Computed values

Q: What does r2SCAN with spin–orbit coupling give for electron carriers in monoclinic O6Se2Sn (P21/c, monoclinic)?
A: The Seebeck coefficient S at T = 600 K and doping concentration 1e+18 cm⁻³ is -653 μV K⁻¹, the Seebeck coefficient S at T = 600 K and doping concentration 1e+19 cm⁻³ is -455 μV K⁻¹, the Seebeck coefficient S at T = 600 K and doping concentration 1e+20 cm⁻³ is -261 μV K⁻¹ and the Seebeck coefficient S at T = 600 K and doping concentration 1e+21 cm⁻³ is -90 μV K⁻¹.

Task: estimate the r2SCAN result for Fe6Ni5Pd (Cmmm).
Answer: average Bader volume of Fe 10.8 Å^3, average Bader volume of Ni 11.8 Å^3 and average Bader volume of Pd 15.7 Å^3